C₃Ti₂Zr in P3̄m1 was studied in r2SCAN, where its total magnetic moment per atom equals 0.00 μB/atom.
As₂FeIrMg₂ in P1̄ was studied in r2SCAN, where its total magnetic moment per atom equals 0.00 μB/atom.
Within r2SCAN, CoHf₂Sn₂ in C2/m is found to have a total magnetic moment per atom of 0.00 μB/atom.
CaScIrO6 in P-31c was studied in r2SCAN, where its total magnetic moment per atom equals 0.22 μB/atom.
Within HSE06, Ga₅RuU in P4/mmm (sheared by +2.4% between the [110] and [001] axes) (remark: not the ground state) is found to have a total magnetic moment per atom of 0.26 μB/atom.
Within r2SCAN, FeLiPt₂ in P4/mmm is found to have a total magnetic moment per atom of 1.02 μB/atom.
Within rev-vdW-DF2, La₂Sr₃Te₁₀ in I4/mmm is found to have a total magnetic moment per atom of 0.00 μB/atom.
Within rev-vdW-DF2, CrVZr₂ in R3̄m is found to have a total magnetic moment per atom of 0.34 μB/atom.
Within r2SCAN, AlSiTi₆ in P6̄m2 is found to have a total magnetic moment per atom of 0.00 μB/atom.
Within r2SCAN, GaNiPt₃ in Cmcm is found to have a total magnetic moment per atom of 0.24 μB/atom.
HfScSn in P4/nmm was studied in r2SCAN, where its total magnetic moment per atom equals 0.00 μB/atom.
NaO₂Tb in R3̄m was studied in HLE17, where its total magnetic moment per atom equals 1.50 μB/atom.
AuO₆V₃ in Pm was studied in r2SCAN+U (remark: the magnetic order is undecided), where its total magnetic moment per atom equals 0.20 μB/atom.
SSb₂Se₂ in Pnma was studied in HSE06+D3, where its total magnetic moment per atom equals 0.00 μB/atom.
Within HSE06, O₆TiV₂ in P4₂/mnm is found to have a total magnetic moment per atom of 0.22 μB/atom.
Within r2SCAN+U, Ca₂HfMnO₆ in P2₁/c is found to have a total magnetic moment per atom of 0.00 μB/atom.